Simulation summary

Q: What does PBE give for CaCu2 (space group P6/mmm, hexagonal)?
A: The unit cell volume (Z = 1) is 59.49 Å³.